Computed values

| crystal | symmetry | system | theory | remark | result |
|---|---|---|---|---|---|
| MnSb$_2$O$_6$Se | C2/c | - | r²SCAN+U | - | oxygen 2p occupation number per atom 5.0; mean energy of the filled oxygen 2p states measured from the valence band edge -3.72 eV; selenium 4p occupation number per atom 2.1; mean energy of the filled selenium 4p states measured from the valence band edge -5.69 eV |
| 2H-MoS$_2$ | P6$_3$/mmc | Er at the Mo position | HSE06 hybrid DFT | further charges may be stable; 4f levels left out | ε(-/0) − E$_v$ 0.09 eV; E$_c$ − ε(-/0) 1.37 eV |
| Bi2O2Te | I4/mmm | -1.6% biaxial strain in the (110) plane | MACE-MPA-0 (machine-learned potential) | - | lowest q = 0 optical phonon frequency ν$_{opt}$ (minus sign if imaginary) 38.72 cm-1 |
| C2/m Sr2Ru3O10(10-1) on Fd-3m Ge(100) | - | - | r²SCAN+rVV10 | this method failed a lab check: work of separation | work of separation 2.32 J m⁻² |